Simulation summary

body-centered cubic molybdenum; AM05; elastic constant C33 504 GPa; elastic constant C44 109 GPa; elastic constant C66 109 GPa; vs observed: C44 = 110 GPa (bcc)
perovskite barium metastannate; r²SCAN+D4; elastic constant C33 299 GPa; elastic constant C44 105 GPa; elastic constant C66 105 GPa
CdIn2SiO6 in R3; PBEsol; elastic constant C33 218.6 GPa; elastic constant C44 48.62 GPa; Poisson's ratio (Hill average) 0.336; longitudinal speed of sound in a polycrystal 6.063 km/s; transverse speed of sound in a polycrystal 3.012 km/s; elastic Debye temperature 446.6 K
tetragonal NbRh5In4 in P4/mmm, tetragonal; PBEsol; elastic constant C33 231.9 GPa; elastic constant C44 95.80 GPa; Poisson's ratio (Hill average) 0.334; longitudinal speed of sound in a polycrystal 5.006 km/s; transverse speed of sound in a polycrystal 2.502 km/s; elastic Debye temperature 331.2 K